According to MACE-MPA-0 (machine-learned potential), FeWV2 (Fm-3m) has a volume of the conventional unit cell of 214.3 Å³ and a number of atoms in the cell of 16.
At the r²SCAN level, CuAuCs2Se2 (C2/m) shows a volume of the conventional unit cell (Z = 2) of 460.3 Å³.
According to r2SCAN+D3, AlB2-type TiB2 (P6/mmm) has a cell volume V (Z = 1) of 25.17 Å³.
According to MACE-MPA-0 (machine-learned potential), CaVSb2 (R3m) (remark: doubtful: it relaxed to a cell whose proportions differ from the given one's by over 8%) has a volume of the unit cell (hexagonal axes) of 315.7 Å³, a number of atoms in the cell of 12 and a volume per atom of 26.31 Å³.
At the r²SCAN level, FeNb5 (P4/mmm) shows a cell volume V (6 atoms) of 101.7 Å³.
At the LDA level, BeNaAs (P-6m2) shows a unit cell volume of 54.13 Å³, a number of atoms in the cell of 3 and a volume per atom of 18.04 Å³.
At the r2SCAN+U level, PdSeO4 (C2/c) shows a volume of the conventional unit cell of 368.6 Å³ and a number of formula units Z of 4.
According to AM05, Mg2Pb2S3Se (Pmm2) has a unit cell volume (8 atoms) of 235.4 Å³ and a volume per atom of 29.43 Å³.
At the r²SCAN level, Al3NP2 (P3m1) shows a cell volume (Z = 1) of 101.1 Å³.
According to r²SCAN, TaTiZr4N6 (Amm2) has a unit cell volume of 273.6 Å³ and a number of atoms in the cell of 24.
At the r²SCAN level, NaInI4 (I-4) shows a volume of the conventional unit cell of 598.8 Å³, a number of formula units Z of 2 and a volume per atom of 49.90 Å³.
At the PET-MAD-S 1.6+D3(BJ) (machine-learned potential) level, TlHg2CsTeSe3 (P1) shows a unit cell volume of 286.7 Å³, a number of formula units Z of 1 and a volume per atom of 35.84 Å³.
According to optB88-vdW, RuTaNbC (P-6m2) has a unit-cell volume (Z = 2) of 112.1 Å³ and a volume per atom of 14.02 Å³.
At the GGA-PBEsol level, NiPt2Co6Fe5 (P4mm) shows a volume of the conventional unit cell of 160.9 Å³ and a number of atoms in the cell of 14.
At the MACE-MPA-0 (machine-learned potential) level, InSc8 (I4/mmm) shows a cell volume (18 atoms) of 434.7 Å³.
At the SevenNet-0 (machine-learned potential) level, BiRu (Pnma) shows a unit cell volume (8 atoms) of 163.7 Å³.